| Formula | Symmetry | Case | Theory | Remark | Result |
|---|---|---|---|---|---|
| Ti2Ge | P-62m | - | r²SCAN+rVV10 | - | intermediate-to-maximum principal plasma frequency ratio 0.42; flat-surface absorptance averaged over the solar spectrum 45 %; daylight transmittance at a film thickness of 10 nm 33 %; plasmonic figure of merit −ε′/ε″ at 633 nm 0.30; optical reflectivity at a wavelength of 633 nm 57 %; reflectivity difference ΔR between polarisations at λ = 633 nm 6 points |
| AuIn2 | I4/mcm | - | r²SCAN-L | - | DOS near EF (about ±0.4 eV) 0.368 states/eV per atom |
| NaMn(CO3)2 | P-1 | - | r²SCAN+U | - | energy above the hull (EAH) 0.0 meV/atom; mass density 3.15 g/cm3 |
| Ca4BiNTe | Cmcm | holes | r²SCAN + spin-orbit coupling | The undoped crystal's own electrons and holes change the coefficient by 10 μV/K or more up to 10¹⁸ per cm³ at 900 K, and the second set's often at heavier doping and lower temperature too. Those values hang on the gap, and on giving electrons and holes the same relaxation time. r2SCAN usually makes a gap too narrow. HSE06 gives these bands a gap of 0.87 eV | thermopower at 900 K for a doping level of 1e+18 cm⁻³ 258 μV/K; thermopower at 900 K for a doping level of 1e+19 cm⁻³ 329 μV/K; thermopower at 900 K for a doping level of 1e+20 cm⁻³ 168 μV/K |